Simulation summary

PBEsol gives PdAu5 [C2/m] (in the unit cell of NiAu5) a theoretical energy band gap of 0.00 eV. r2SCAN predicts that Al2Si [P21/m] has a magnetic moment of 0.00 μB/atom. r2SCAN with HSE06 band edges gives V_{B} in Al3BC3 [P63cm] (4b site (1/3, 2/3, 0.26), under the growth conditions most favorable for the defect) (remark: further charges may be stable) a formation energy (charge -3, Fermi level at VBM) of 9.02 eV. r2SCAN with HSE06 band edges gives substitutional vanadium on the beryllium site in Be2Si2AsP3 [C2] (remark: further charges may be stable) an unpaired electron number in the q = +1 state of 2 and an unpaired electron number in the q = 0 state of 3. r2SCAN gives ScPtAl [Pnma] a mean formation energy of a set of vacancies of 1.94 eV. r2SCAN+U predicts that LiCo(PO4)(OH) [P-1] has a K0 of 118 GPa. r2SCAN+SOC predicts that AgTiF5 [Immm] has a conductivity-to-relaxation-time ratio (undoped, a direction, 900 K) of 0.00030 ×10¹⁸ per Ω m s, a ratio of b-axis electrical conductivity to relaxation time at 900 K without doping of 0.00014 ×10¹⁸ per Ω m s and an intrinsic electrical conductivity in the c direction divided by the relaxation time at 900 K of 0.00029 ×10¹⁸ per Ω m s. mBEEF gives Ruddlesden–Popper Sr4Cr3O10 ((001) biaxial strain, ε = +1.6%) (remark: not the ground state) a magnetic moment of 0.35 μB/atom. r2SCAN predicts that Hf3ZrN2 [C2/m] has a second-order elastic constant C11 of 334 GPa, a second-order elastic constant C12 of 63.4 GPa, a second-order elastic constant C13 of 158 GPa, a second-order elastic constant C22 of 359 GPa, a second-order elastic constant C23 of 108 GPa and a second-order elastic constant C33 of 266 GPa. r2SCAN gives ZrRh2Pt [P4/mmm] an orbital-resolved DOS at EF for Zr 4d (eV⁻¹ per Zr atom) of 0.26, an orbital-resolved DOS at EF for Rh 4d (eV⁻¹ per Rh atom) of 0.73 and an orbital-resolved DOS at EF for Pt 5d (eV⁻¹ per Pt atom) of 0.42. r2SCAN predicts that SrPt2Zn2 [P4/nmm] has an intraband plasma frequency of 4.03 eV, an rms Fermi velocity ⟨v_F²⟩^(1/2) of 6.18 ×10⁵ m/s, a bulk resistivity × electron mean free path of 21.1 ×10⁻¹⁶ Ω m², a lowest plasma frequency ωp of 2.98 eV, a largest principal value of ωp of 4.46 eV and a figure of merit ρλ along the optimal transport axis of 17.2 ×10⁻¹⁶ Ω m². r2SCAN+rVV10 with HSE06 band edges gives a rhombohedral NaYS2(10-14)/hexagonal BaAgSb(0001) stack, lattice match 2 a barrier height for holes going from NaYS2 to BaAgSb of -3.17 eV and a barrier height for electrons going from BaAgSb to NaYS2 of -0.342 eV. r2SCAN gives Ba3Zr2O7 [I4/mmm] a cell volume per atom of 16.1 Å³/atom. r2SCAN+rVV10 gives Ba2SrCaTe4 [P2/m] an RMS atomic displacement (Ba, a axis, 298 K) of 0.110 angstrom, a Ba rms displacement from equilibrium along b, ⟨u_b²⟩^(1/2), at 298 K of 0.108 angstrom, a u_rms of Ba along c at 298 K of 0.113 angstrom, an RMS atomic displacement (Sr, a axis, 298 K) of 0.112 angstrom, a Sr rms displacement from equilibrium along b, ⟨u_b²⟩^(1/2), at 298 K of 0.108 angstrom and a u_rms of Sr along c at 298 K of 0.108 angstrom. r2SCAN gives Ag6Al [R-3] an ε′(633 nm) of -17 and an imaginary relative permittivity (2nk) at 633 nm of 3.6. MS0 predicts that SrYPt2Zn [F222] has a cell volume per atom of 22.8 Å³/atom. r2SCAN predicts that Mg3CuGa3Ge2 [P-62m] has a small-sphere absorption in water over the 400–700 nm range of 8.6 μm²/μm³ and a small-sphere absorption in water over the 700–1350 nm range of 3.0 μm²/μm³. PBEsol gives La3LuSe6 [Pnnm] a ΔHf of -1.99 eV atom⁻¹. r2SCAN+rVV10 gives Pm-3m BaMoO3(110) on Pca21 ZrO2(110) a d_min (film–substrate) of 2.00 angstrom and an interfacial dipole shift of 0.00 eV. PET-OMat-S (machine-learned potential) predicts that Gd2MnFe2 [Immm] has a cell volume per atom of 18.6 Å³/atom. r2SCAN+rVV10 gives Ta2RhS6 [C2/m] a Fermi-level density of states of 0.22 per eV per atom. r2SCAN gives Ba2Ag2CoO2Se2 [I4/mmm] a ΔE_hull of 60 meV/atom, a cohesive energy per atom of 4.30 eV atom⁻¹ and a crystallographic density Dx of 6.80 g/cm^3. r2SCAN predicts that Ta2BC [Cmcm] has a shear modulus of 179 GPa and a tensile modulus of 449 GPa. r2SCAN gives SrScCmO4 [Cmc21] a main component Vzz of the EFG tensor at Sr of 7.15 ×10²¹ V/m², an EFG asymmetry parameter η at the Sr site of 0.71, an absolute value of the nuclear quadrupole coupling constant of strontium of 52.7 MHz, a highest-frequency Sr NQR line of 8.42 MHz, a main component Vzz of the EFG tensor at Sc of 3.68 ×10²¹ V/m² and an EFG asymmetry parameter η at the Sc site of 0.64.